With r2SCAN with HSE06 band edges, we obtain for a C substitutional on O in Li2GeO3 (Cmc21) (site 4a at 0 0.37 0.86) (remark: further charges may be stable) a ZPL (h⁺ capture at q = -1) of 3.02 eV, a lattice relaxation energy for hole capture by the -1 charge state of 1.05 eV, a mean phonon energy ħω for hole capture at q = -1 of 57 meV, a Huang–Rhys factor S (lower bound, hole capture, q = -1) of 18.5, a crossing-point barrier for nonradiative multiphonon hole capture by the center in charge state -1 of 0.92 eV and a luminescence band maximum for radiative capture of a hole by the defect with charge -1 of 1.97 eV.
Calculations on a vacant Te site in TlLuTe2 (R-3m) with r2SCAN+rVV10 with HSE06 band edges (remark: further charges may be stable) yield a zero-phonon energy for electron capture at a centre of charge +1 of 0.69 eV, a lattice reorganization energy λ (e⁻ capture, initial q = +1) of 0.32 eV, an avg. phonon energy (e⁻ capture at q = +1) of 7 meV, a lower bound on the HR factor for electron capture at charge +1 of 48.1, a classical CC-diagram barrier to nonradiative electron trapping by a defect of charge +1 of 0.11 eV and a PL band maximum ħω_max for radiative capture of a CBM electron in charge state +1 of 0.38 eV.
With r2SCAN with HSE06 band edges, we obtain for an Al substitutional on Si in Si5O(PO4)6 (R-3) (site 6c at 0 0 0.43) (remark: further charges may be stable) a zero-phonon energy for electron capture at a centre of charge 0 of 6.12 eV, a lattice reorganization energy λ (e⁻ capture, initial q = 0) of 1.61 eV, an avg. phonon energy (e⁻ capture at q = 0) of 95 meV, a lower bound on the HR factor for electron capture at charge 0 of 16.9, a classical CC-diagram barrier to nonradiative electron trapping by a defect of charge 0 of 3.16 eV and a PL band maximum ħω_max for radiative capture of a CBM electron in charge state 0 of 4.51 eV.
Calculations on a Ge self-interstitial in GeS2 (I-42d) with r2SCAN with HSE06 band edges yield a ZPL (h⁺ capture at q = -2) of 2.57 eV, a lattice relaxation energy for hole capture by the -2 charge state of 0.55 eV, a mean phonon energy ħω for hole capture at q = -2 of 23 meV, a Huang–Rhys factor S (lower bound, hole capture, q = -2) of 24.3, a crossing-point barrier for nonradiative multiphonon hole capture by the center in charge state -2 of 1.84 eV and a luminescence band maximum for radiative capture of a hole by the defect with charge -2 of 2.01 eV.
Calculations on a vacant Mg site in ordered Mg0.5Cd0.5Te (P-4m2) with r2SCAN+rVV10 with HSE06 band edges (remark: further charges may be stable) yield a zero-phonon energy for electron capture at a centre of charge -1 of 1.20 eV, a lattice reorganization energy λ (e⁻ capture, initial q = -1) of 0.39 eV, an avg. phonon energy (e⁻ capture at q = -1) of 16 meV, a lower bound on the HR factor for electron capture at charge -1 of 24.0, a classical CC-diagram barrier to nonradiative electron trapping by a defect of charge -1 of 0.42 eV and a PL band maximum ħω_max for radiative capture of a CBM electron in charge state -1 of 0.81 eV.
With r2SCAN+rVV10 with HSE06 band edges, we obtain for an O substitutional on Sb in ordered AlSb0.75As0.25 (P-43m) (remark: further charges may be stable) a ZPL (h⁺ capture at q = 0) of 0.71 eV, a lattice relaxation energy for hole capture by the 0 charge state of 0.51 eV, a mean phonon energy ħω for hole capture at q = 0 of 25 meV, a Huang–Rhys factor S (lower bound, hole capture, q = 0) of 20.1 and a crossing-point barrier for nonradiative multiphonon hole capture by the center in charge state 0 of 0.02 eV.
Calculations on a vacant Ge site in alpha-Mg2GeO4 with r2SCAN with HSE06 band edges (remark: further charges may be stable) yield a ZPL (h⁺ capture at q = -2) of 2.85 eV, a lattice relaxation energy for hole capture by the -2 charge state of 1.02 eV, a luminescence band maximum for radiative capture of a hole by the defect with charge -2 of 1.82 eV and a 300 K emission peak width (FWHM) for capture of a VBM hole by the -2 charge state of 0.60 eV.
Calculations on a Sb substitutional on Ge in Al4GeO8 (C2/m) with r2SCAN with HSE06 band edges yield a ZPL (h⁺ capture at q = -1) of 4.63 eV, a lattice relaxation energy for hole capture by the -1 charge state of 1.54 eV, a mean phonon energy ħω for hole capture at q = -1 of 68 meV, a Huang–Rhys factor S (lower bound, hole capture, q = -1) of 22.7, a crossing-point barrier for nonradiative multiphonon hole capture by the center in charge state -1 of 1.55 eV and a luminescence band maximum for radiative capture of a hole by the defect with charge -1 of 3.09 eV.